Simulation summary

crystal & space group & theory & result \\
\hline
Hf3ScTa4Ga4 & I4mm & r2SCAN & cell volume V (24 atoms) 449.5 Å³ \\
RuIrSi$_{4}$ & P4/mmm, #123 & PBE & cell volume V 92.45 Å³; number of formula units Z 1; volume per atom 15.41 Å³ \\
MoCd$_{4}$ & Im-3m, #229 & PBEsol & cell volume V (10 atoms) 257.8 Å³ \\
ZrPdSn & F-43m, #216 & LAK & cell volume V (12 atoms) 269.7 Å³ \\
GdZnGe & P6$_{3}$/mmc, #194 & r2SCAN & cell volume V 247.3 Å³; number of atoms in the cell 12 \\
La2Pt2InSnGe2 & Pmmn & r2SCAN & cell volume V (Z = 2) 367.4 Å³ \\
zinc blende SiGe & F-43m, #216 & GFN1-xTB (tight binding) & cell volume V 185.1 Å³; number of formula units Z 4 \\
BaBeAsH & P3m1, #156 & MACE-MPA-0 (machine-learned potential) & cell volume V (Z = 1) 75.18 Å³ \\